Calculated properties

Task: estimate the PBE+U result for the calcium manganese oxide Ca3Mn2O6 [R-3c, #167].
Answer: volume of the unit cell (hexagonal axes) 800.6 Å³ and number of formula units Z 6

Q: What does r²SCAN+rVV10 give for ZnPbTi4N2 [P-6m2]?
A: The volume of the unit cell (Z = 1) is 111.1 Å³ and the volume per atom is 13.89 Å³.

Q: What does DFT (PBEsol) give for the iron indium carbide Fe3InC [Pm-3m, #221]?
A: The volume of the unit cell is 55.48 Å³ and the number of atoms in the cell is 5.

Task: estimate the hybrid DFT (HSE06) result for Na2ThSnS4 [P2/m].
Answer: volume of the unit cell 197.3 Å³ and number of atoms in the cell 8

Task: estimate the DFT (r2SCAN) result for NaMnGe [P4/nmm].
Answer: volume of the unit cell 130.8 Å³, number of formula units Z 2 and volume per atom 21.80 Å³

Q: What does DFT (r2SCAN) give for the La-Mg-Ag compound La5MgAg4 [P4/mmm, #123]?
A: The volume of the unit cell is 284.8 Å³ and the number of atoms in the cell is 10.

Task: estimate the r²SCAN+D4 result for the titanium niobium oxide TiNbO4 [P-1, #2].
Answer: volume of the unit cell 131.0 Å³, number of atoms in the cell 12 and volume per atom 10.92 Å³

Q: What does DFT (r2SCAN) give for CsRb2(BH4)3 [Imm2, #44]?
A: The volume of the unit cell is 618.1 Å³ and the number of formula units Z is 2.

Task: estimate the DFT (r2SCAN) result for NiAs-type platinum monobismuthide [P63/mmc, #194].
Answer: volume of the unit cell (Z = 2) 92.36 Å³

Task: estimate the DFT (PBE) result for the Lu-Mn-Ga compound Lu2MnGa6 [Fm-3m, #225].
Answer: volume of the unit cell 651.6 Å³ and number of formula units Z 4

Task: estimate the DFT (r2SCAN) result for ZrWIr6 [P-6m2].
Answer: volume of the unit cell (8 atoms) 119.6 Å³ and volume per atom 14.95 Å³

Task: estimate the HSEsol result for Nb3AlN2 [P63/mmc].
Answer: volume of the unit cell 152.7 Å³, number of formula units Z 2 and volume per atom 12.73 Å³

Task: estimate the SevenNet-l3i5 (machine-learned potential) result for YTaO4 [P-4m2].
Answer: volume of the unit cell 69.70 Å³, number of atoms in the cell 6 and volume per atom 11.62 Å³

Q: What does r²SCAN+rVV10 give for NiAs2S4 [R-3m, #166]?
A: The volume of the unit cell (hexagonal axes, Z = 3) is 386.4 Å³.

Q: What does DFT (PBEsol) give for CdHgSe2 [R3m]?
A: The volume of the unit cell (hexagonal axes, 12 atoms) is 342.4 Å³.

Q: What does DFT (r2SCAN) give for the cobalt mercury carbide Co3HgC [Pm-3m, #221] (remark: doubtful)?
A: The volume of the unit cell (Z = 1) is 58.67 Å³.